Simulation summary

Q: What does r²SCAN with HSE06's shift give for amorphous Ge25Sb25Te26Se24 (remark: a learned potential made the glass; this method failed a lab check: Tauc gap, between like materials)?
A: The calculated band gap energy by the Tauc method is 0.674 eV.